We ran r2SCAN on rhombohedral InIr4Sc3 (R-3m, rhombohedral) and found that its reflectance at 450 nm is 37 %, its reflectance at 550 nm is 49 %, its reflectance at 633 nm is 57 % and its reflectance at 650 nm is 58 %.

We ran r2SCAN+rVV10 shifted to the HSE06 gap on triclinic CuCsIBr6 (P1, triclinic) and found that its computed absorption onset energy minus bandgap is 0.04 eV, its optical absorption edge at 10 μm⁻¹ (direct transitions only) is 3.04 eV, its linear absorption coefficient (direct transitions, 589 nm) is 4.8 per μm and its ideal solar cell efficiency for a 0.5 μm thick absorber with direct absorption only is 20.3 %.

When monoclinic Fe2GeO5 (P2/m, monoclinic) is calculated with HSE06, the formation energy from the elements is -1.65 eV/atom.

We ran r2SCAN on the (011) surface of orthorhombic AlCo2Ho6 (Immm, orthorhombic) (terminated by a half-occupied layer of Al over Ho) and found that its tensile surface stress τ averaged over in-plane directions is 1.0 N/m.

We ran r2SCAN+rVV10 with HSE06 band edges on the C vacancy in monoclinic C9H7NO4Zn (C2/c, monoclinic) (site 8f at 0.22 0.28 0.77) (remark: further charges may be stable) and found that its transition level (2+/0) above Ev is 1.57 eV and its transition level (2+/0) below Ec is 3.12 eV.

When orthorhombic Ga3Co4Mn (Pmmm, orthorhombic) (+2.4% biaxial strain in the (100) plane, other dimensions held) is calculated with PBEsol, the density of states within about 0.2 eV of the Fermi energy is 0.573 states/eV per atom, the spin polarization near the Fermi level is 41.69 %, the maximum site-projected spin moment is 2.928 μB and the average in-plane stress (tensile positive) is 9.236 GPa.

When a Si substitutional on As in orthorhombic CaHAsO4·H2O (Pbcn, orthorhombic) is calculated with r2SCAN+rVV10 with HSE06 band edges (remark: further charges may be stable), the 300 K emission peak width (FWHM) for capture of a CBM electron by the 0 charge state is 0.84 eV.

When monoclinic Ta2Nd2O7Cl2 (C2/m, monoclinic) is calculated with r2SCAN shifted to the HSE06 gap (remark: 4f levels left out), the optical absorption edge at 1 μm⁻¹ (direct transitions only) is 4.78 eV, the computed absorption onset energy minus bandgap is 0.11 eV, the optical absorption edge at 10 μm⁻¹ (direct transitions only) is 5.56 eV, the linear absorption coefficient (direct transitions, 589 nm) is 0.00 per μm and the ideal solar cell efficiency for a 0.5 μm thick absorber with direct absorption only is 0.0 %.

We ran r2SCAN on tetragonal ordered Hf0.5Zr1.5Cu (P4mm, tetragonal) and found that its rigidity modulus is 51.0 GPa, its E-modulus is 134 GPa, its Poisson's ratio ν is 0.31, its calculated density is 8.39 g/cm3, its K is 117 GPa and its universal elastic anisotropy index is 0.45.

When monoclinic WSn2O5 (P21/c, monoclinic) is calculated with r2SCAN+rVV10, the hull distance is 29 meV per atom, the cohesive energy is 5.59 eV/atom, the calculated density is 6.36 g/cm3 and the formation energy with SOC is -1.880 eV/atom.

We ran r2SCAN on the (110) surface of full-Heusler BiAuSr2 (13.9 Å film) and found that its surface IP is 3.22 eV.

When Fr2PbBr2Cl2 (I4/mmm) is calculated with r2SCAN+rVV10, the energy spacing of the two uppermost valence bands is 1.21 eV.